Simulation summary

Compound & Symmetry & Case & Theory & Remark & Formation energy [eV per atom] & experiment \\
\hline
YSn2N3 & I4/mmm & - & PET-OMAD-S (machine-learned potential) & - & -0.34 & - \\
intermetallic AuZn3 & P6_3/mmc, #194 & - & r2SCAN & - & -0.16 & AuZn3 (Pm-3n): formation enthalpy -93.8 kJ/mol (298 K) \\
K5BaNbAs4 & Cc & - & r2SCAN+rVV10 & - & -0.80 & - \\
Mg2Zr2Al & I4/mmm & - & MACE-MPA-0 (machine-learned potential) & - & -0.20 & - \\
molybdenum gallium oxide MoGaO4 & Cmmm, #65 & - & r2SCAN & - & -2.04 & - \\
indium telluride In2Te & Pnma, #62 & - & r2SCAN+rVV10 & - & -0.18 & In2Te (phase not stated): formation enthalpy -19.1 kcal/mol (298 K) \\
Sc3Mg3Rh2 & P-62m & - & r2SCAN & - & -0.49 & - \\
lead mercury selenide PbHg4Se5 & I-4m2, #119 & - & PET-OMat-S (machine-learned potential) & - & -0.22 & - \\
Ru0.133Ga0.867As & F-43m, #216 & randomly substituted solid solution & r2SCAN & - & -0.33 & - \\
Mg3IrAl3Si2 & P-62m & - & r2SCAN & - & -0.37 & - \\
Ga2AlPAs2 & I-4m2, #119 & - & PET-MAD-S 1.6 (machine-learned potential) & - & -0.52 & - \\
potassium palladium phosphide K4PdP2 & R-3m, #166 & - & PBEsol & - & -0.26 & - \\
Te7S2 & C2 & - & r2SCAN+rVV10 & - & 0.04 & - \\
sodium thallium chloride Na3TlCl4 & Pmmm, #47 & - & r2SCAN+rVV10 & - & -1.86 & - \\
chromium manganese aluminum silicide CrMn5Al2Si10 & P2, #3 & - & r2SCAN & - & -0.20 & - \\
InPS & P21/m & - & AM05 & doubtful: it includes the strain energy of another functional's geometry & -0.23 & - \\
bismuth zinc oxyborate & Pba2, #32 & - & PBE & - & -1.78 & - \\
rhombohedral La2MnNiO6 & - & - & MS-B86bl & doubtful: it includes the strain energy of another functional's geometry & -2.49 & - \\
Bi4Mn6O19 & I23 & - & r2SCAN+U & - & -1.59 & - \\
scandium sulfide Sc5S7 & C2/m, #12 & - & r2SCAN & - & -2.16 & - \\
intermetallic VMnFeGa & F-43m, #216 & - & r2SCAN & - & -0.20 & - \\
Ni2WO5 & P-1 & - & r2SCAN+rVV10 & - & -1.79 & - \\
Zn2GeO4 & R-3 & - & r2SCAN & - & -1.75 & - \\
silver cadmium tin sulfide Ag2CdSnS4 & Pm, #6 & - & r2SCAN+rVV10 & - & -0.37 & Ag2CdSnS4 (phase not stated): formation enthalpy -383.3 kJ/mol (298 K) \\